## film of LaAsTe(101) on Cu₂CdGeTe₄(001)
r2SCAN+rVV10 results
ideal work of separation (W_sep): 0.45 J/m^2
shortest interatomic distance across the interface: 2.56 angstrom
potential step due to the interface dipole: -0.53 eV

## film of LiNbO₂(0001) on LiRhO₂(0001)
r2SCAN+rVV10 results
ideal work of separation (W_sep): 2.26 J/m^2
shortest interatomic distance across the interface: 2.15 angstrom
potential step due to the interface dipole: -0.0429 eV

## film of YOF(0001) on SrGa₂Te₄(110), fit 2
r2SCAN+rVV10 results
ideal work of separation (W_sep): 0.361 J/m^2
shortest interatomic distance across the interface: 2.33 angstrom
potential step due to the interface dipole: -0.657 eV

## Fm-3m Ag(111) on I-42m Cu2CdSnTe4(101), fit 3
r2SCAN+rVV10 results
remark: this method failed a lab check: work of separation
ideal work of separation (W_sep): 1.33 J/m^2

## film of RuGa₂(010) on Lu₂Si₂O₇(010)
r2SCAN+rVV10 results
ideal work of separation (W_sep): 1.15 J/m^2
shortest interatomic distance across the interface: 1.95 angstrom
potential step due to the interface dipole: 2.33 eV

## P-3m1 La2O3(0001) on C2/c CaAl4O7(100)
r2SCAN+rVV10 results
ideal work of separation (W_sep): 1.44 J/m^2
shortest interatomic distance across the interface: 1.78 angstrom
potential step due to the interface dipole: 0.158 eV

## film of IrO₂(110) on MgF₂(110)
r2SCAN+rVV10 results
remark: this method failed a lab check: work of separation
ideal work of separation (W_sep): 2.25 J/m^2

## thortveitite-type Y₂Si₂O₇(110) covered by Ni(111)
r2SCAN+rVV10 results
remark: this method failed a lab check: a work of adhesion's change between two substrates
separation work: 1.21 J/m^2
metal–substrate work of adhesion W_a (not exceeding 2σ_metal): 1.21 J/m^2
Young contact angle θ_Y: 121 deg

## film of CaO(100) on PtS(101)
r2SCAN+rVV10 results
ideal work of separation (W_sep): 1.04 J/m^2
shortest interatomic distance across the interface: 2.24 angstrom
potential step due to the interface dipole: -2.21 eV

## film of La₂SiO₅(010) on TlBr(110)
r2SCAN+rVV10 results
ideal work of separation (W_sep): 0.76 J/m^2
shortest interatomic distance across the interface: 2.46 angstrom
potential step due to the interface dipole: -0.71 eV

## film of YAg(110) on MgTe₂O₅(001)
r2SCAN+rVV10 results
remark: this method failed a lab check: work of separation
ideal work of separation (W_sep): 4.06 J/m^2

## rock salt-type TaC(110) covered by Ca(111)
r2SCAN+rVV10 results
separation work: 3.36 J/m^2
metal–substrate work of adhesion W_a (not exceeding 2σ_metal): 1.12 J/m^2
Young contact angle θ_Y: 0 deg
interfacial spacing d: 1.86 angstrom

## film of PtCoO₂(0001) on ZrB₁₂(110)
r2SCAN+rVV10 results
ideal work of separation (W_sep): 6.48 J/m^2
shortest interatomic distance across the interface: 1.98 angstrom

## Pm-3m ScPt3(100) on I4/mmm ZrAl3(001)
r2SCAN+rVV10 results
ideal work of separation (W_sep): 5.88 J/m^2
shortest interatomic distance across the interface: 2.52 angstrom
work function difference (ScPt₃ minus ZrAl₃): 1.00 eV

## film of VB(010) on Ba₂ZnAs₂(010)
r2SCAN+rVV10 results
remark: this method failed a lab check: work of separation
ideal work of separation (W_sep): 1.48 J/m^2

## film of TaNi₃(001) on TaAs(101)
r2SCAN+rVV10 results
ideal work of separation (W_sep): 3.67 J/m^2
shortest interatomic distance across the interface: 2.17 angstrom
work function difference (TaNi₃ minus TaAs): 0.244 eV

## Fd-3m HfW2(100) on Fm-3m MgS(100)
r2SCAN+rVV10 results
remark: this method failed a lab check: work of separation
ideal work of separation (W_sep): 2.26 J/m^2

## film of hexagonal CdSe(0001)A on CaMg₂As₂(0001)
r2SCAN+rVV10 results
ideal work of separation (W_sep): 1.09 J/m^2
shortest interatomic distance across the interface: 2.65 angstrom
potential step due to the interface dipole: 0.785 eV

## film of hexagonal Co(0001) on MgCl₂(0001)
r2SCAN+rVV10 results
remark: this method failed a lab check: work of separation
ideal work of separation (W_sep): 0.274 J/m^2

## P42/mnm CoGa3(111) on P63/mmc Zr2InN(0001)
r2SCAN+rVV10 results
ideal work of separation (W_sep): 3.69 J/m^2
shortest interatomic distance across the interface: 2.72 angstrom
work function difference (CoGa₃ minus Zr₂InN): -0.10 eV

## ThH2-type Pt₂Si(101) covered by Li(110)
r2SCAN+rVV10 results
remark: this method failed its lab check
separation work: 2.67 J/m^2
metal–substrate work of adhesion W_a (not exceeding 2σ_metal): 1.10 J/m^2
Young contact angle θ_Y: 0 deg

## film of Zr₂InN(0001) on MgSb₂O₆(001)
r2SCAN+rVV10 results
remark: this method failed a lab check: work of separation
ideal work of separation (W_sep): 5.87 J/m^2

## Ia-3 Sc2O3(110) on P213 RuSi(110)
r2SCAN+rVV10 results
ideal work of separation (W_sep): 1.97 J/m^2
shortest interatomic distance across the interface: 1.70 angstrom
potential step due to the interface dipole: -3.03 eV

## CuPd(110) on Ti-ended TiB2(0001) (aluminium diboride structure)
r2SCAN+rVV10 results
separation work: 4.92 J/m^2
metal–substrate work of adhesion W_a (not exceeding 2σ_metal): 3.90 J/m^2
Young contact angle θ_Y: 0 deg
interfacial spacing d: 2.15 angstrom

## film of Hf₃AlN(001) on Nb(110)
r2SCAN+rVV10 results
ideal work of separation (W_sep): 3.68 J/m^2
shortest interatomic distance across the interface: 2.63 angstrom
work function difference (Hf₃AlN minus Nb): -0.748 eV

## film of TaO₂(100) on LaBO₃(100), fit 3
r2SCAN+rVV10 results
remark: this method failed a lab check: work of separation
ideal work of separation (W_sep): 1.83 J/m^2

## film of Tc(0001) on CaGa₄O₇(100)
r2SCAN+rVV10 results
remark: this method failed a lab check: work of separation
ideal work of separation (W_sep): 2.13 J/m^2

## film of SrGd₂O₄(001) on ZnAl₂S₄(110)
r2SCAN+rVV10 results
ideal work of separation (W_sep): 1.14 J/m^2
shortest interatomic distance across the interface: 1.87 angstrom
potential step due to the interface dipole: -1.93 eV

## Cmcm Sr2Ta2O7(010) on Pnma SrHfO3(001)
r2SCAN+rVV10 results
ideal work of separation (W_sep): 1.19 J/m^2
shortest interatomic distance across the interface: 2.37 angstrom
potential step due to the interface dipole: -0.01 eV

## film of hexagonal CdS(101̄0) on tetragonal BaTiO₃(100)
r2SCAN+rVV10 results
ideal work of separation (W_sep): 0.72 J/m^2
shortest interatomic distance across the interface: 2.22 angstrom
potential step due to the interface dipole: 0.85 eV

## film of As₂Te₃(001) on Bi₂Se₃(0001)
r2SCAN+rVV10 results
ideal work of separation (W_sep): 0.278 J/m^2
shortest interatomic distance across the interface: 3.21 angstrom

## film of Nb(110) on Ge₂Sb₂Te₅(0001)
r2SCAN+rVV10 results
remark: this method failed a lab check: work of separation
ideal work of separation (W_sep): 2.09 J/m^2